Within r2SCAN, orthorhombic TiTaCr (Imma) is found to have a unit-cell volume of 182.8 Å³, a number of formula units Z of 4 and a volume per atom of 15.24 Å³. Within r2SCAN, triclinic Pr₆Si₄S₁₇ (P-1) is found to have a unit-cell volume (54 atoms) of 1288 Å³. tetragonal CuAl₇ (P4/mmm) was studied in EAM (force field), where its volume of the unit cell equals 128.5 Å³, its number of formula units Z equals 1 and its volume per atom equals 16.07 Å³. Within PET-MAD-S 1.6+D3(BJ) (machine-learned potential), orthorhombic cadmium indium selenide (CdIn₂Se₄) (Aem2) is found to have a unit cell volume (28 atoms) of 799.5 Å³. thortveitite-type lutetium pyrosilicate was studied in PBE, where its unit cell volume equals 282.9 Å³ and its number of atoms in the cell equals 22. Within LDA, orthorhombic SnSiTe₂F₂ (Pmn2₁) is found to have a cell volume V of 299.9 Å³, a number of atoms in the cell of 12 and a volume per atom of 24.99 Å³. Within HSE06, HgZnSn2P4 (I-4) is found to have a unit cell volume (16 atoms) of 384.5 Å³. Within PBEsol, tetragonal Zr₂Ni (I4/mcm) is found to have a unit cell volume (12 atoms) of 212.2 Å³ and a volume per atom of 17.69 Å³. orthorhombic BaAu (Pnma) was studied in PBEsol, where its volume of the unit cell equals 253.5 Å³ and its number of formula units Z equals 4. Within MACE-MPA-0 (machine-learned potential), tetragonal CaCuCl₄ (I4/mcm) is found to have a cell volume (24 atoms) of 568.1 Å³. Within r2SCAN, LaNiO2 (P4/mmm) is found to have a unit cell volume of 52.56 Å³ and a number of formula units Z of 1. Within BEEF-vdW, Mg4Zr4Pd3Pt5 (Cm) is found to have a unit cell volume (Z = 2) of 590.1 Å³. cubic aluminium phosphate (AlPO₄) (P-43n) was studied in r2SCAN, where its unit cell volume equals 698.0 Å³, its number of formula units Z equals 6 and its volume per atom equals 19.39 Å³. Within r2SCAN+rVV10, tetragonal Zn₄O₃S (I-42m) is found to have a unit cell volume of 213.1 Å³, a number of formula units Z of 2 and a volume per atom of 13.32 Å³. Within HSE06+D3, rhombohedral Ag₂MgTe₂ (R-3m) is found to have a volume of the unit cell (hexagonal axes) of 357.6 Å³ and a number of formula units Z of 3. Within r2SCAN+rVV10, InTaOI4 (C2) is found to have a volume of the unit cell of 440.7 Å³, a number of formula units Z of 2 and a volume per atom of 31.48 Å³.